Calculations on Mn$_2$Sb [P4/nmm] with DFT (PBEsol) (remark: not the ground state) yield a cell volume (Z = 2) of 93.24 Å³ and a volume per atom of 15.54 Å³.